Computed values

MgCdIn<sub>4</sub>S<sub>8</sub> (magnesium cadmium indium sulfide) (F-43m) was studied in DFT (LDA), where its conventional cell volume equals 1248 Å³ and its number of atoms in the cell equals 56.